DFT results

When the mercury aluminum hafnium nitride Hg$_{2}$Al$_{2}$Hf$_{9}$N$_{6}$ in P$\bar{3}$m1 is calculated with r²SCAN, the cell volume V (Z = 1) is 281.6 Å³ and the volume per atom is 14.82 Å³. We ran GGA-PBEsol on the yttrium aluminum nitride Y$_{3}$AlN in Pm$\bar{3}$m and found that its cell volume (5 atoms) is 105.3 Å³. We ran MACE-MPA-0 (machine-learned potential) on EuPtAl2Ga in Fmm2 and found that its cell volume (20 atoms) is 400.7 Å³. We ran r²SCAN on the samarium gallium antimonide SmGaSb$_{2}$ in C222$_{1}$ and found that its volume of the conventional unit cell is 419.4 Å³ and its number of formula units Z is 4. We ran r²SCAN on wurtzite-stannite Ag$_{2}$GeHgS$_{4}$ and found that its unit cell volume is 370.4 Å³, its number of formula units Z is 2 and its volume per atom is 23.15 Å³. We ran PET-OMAD-S (machine-learned potential) on AlB2-type tantalum diboride and found that its unit cell volume (3 atoms) is 27.10 Å³ and its volume per atom is 9.034 Å³. We ran r²SCAN+rVV10 on Cu$_{2}$K$_{2}$PTe in Pmmn and found that its volume of the unit cell is 301.7 Å³ and its number of formula units Z is 2. We ran Stillinger-Weber (force field) on Cd4TeSe2S in Pm and found that its unit cell volume is 227.1 Å³ and its number of formula units Z is 1. When YS2 in P21/c is calculated with r²SCAN, the volume of the unit cell (12 atoms) is 242.3 Å³. When Zr3Rh2In3 in P-62m is calculated with TM, the cell volume V (8 atoms) is 158.0 Å³. We ran r²SCAN on FeInS3 in Cmcm and found that its unit cell volume is 408.8 Å³, its number of atoms in the cell is 20 and its volume per atom is 20.44 Å³. When Al$_{3}$BN$_{4}$ in P$\bar{4}$3m is calculated with PET-OMat-S (machine-learned potential), the cell volume V is 75.17 Å³, the number of formula units Z is 1 and the volume per atom is 9.396 Å³. When the Ru-Rh-Ga compound RuRh$_{4}$Ga$_{5}$ in P4/mmm is calculated with r²SCAN, the cell volume is 135.1 Å³ and the number of formula units Z is 1. We ran GGA-PBEsol on AuGe2 in Fm-3m and found that its unit cell volume is 240.1 Å³ and its number of atoms in the cell is 12. When BaPd(IO3)4 in P1 is calculated with PBE0, the unit cell volume (18 atoms) is 314.3 Å³. When ClFeMoO$_{4}$ in P4/nmm is calculated with r²SCAN+U, the volume of the conventional unit cell is 237.7 Å³ and the number of formula units Z is 2. When the titanium molybdenum boride TiMoB$_{2}$ in Amm2 is calculated with GGA-PBE, the unit cell volume is 82.64 Å³ and the number of atoms in the cell is 8. We ran r²SCAN+rVV10 on Ni$_{2}$PtSe$_{3}$Te$_{3}$ in R3 and found that its volume of the conventional unit cell (hexagonal axes) is 568.7 Å³ and its number of formula units Z is 3. We ran BLYP on H$_{2}$Mg$_{7}$O$_{16}$Si$_{4}$ in C2 and found that its cell volume V is 569.0 Å³ and its number of formula units Z is 2. We ran r²SCAN on the Ta-Mo-Rh compound Ta$_{3}$Mo$_{2}$Rh in P4/mmm and found that its conventional cell volume (6 atoms) is 98.89 Å³ and its volume per atom is 16.48 Å³. When the strontium ruthenium iridium selenide SrRuIrSe$_{6}$ in P312 is calculated with SevenNet-l3i5 (machine-learned potential), the unit cell volume (Z = 1) is 218.3 Å³. When CsKO$_{3}$Te in P$\bar{3}$m1 is calculated with r²SCAN+rVV10, the cell volume V is 262.3 Å³ and the number of formula units Z is 2. When Au$_{2}$HfIn$_{3}$IrZr$_{2}$ in Amm2 is calculated with r²SCAN, the cell volume (18 atoms) is 362.3 Å³. We ran MACE-MPA-0 (machine-learned potential) on the tantalum niobium nitride TaNbN$_{2}$ in Pmm2 and found that its volume of the conventional unit cell is 43.62 Å³ and its number of formula units Z is 1.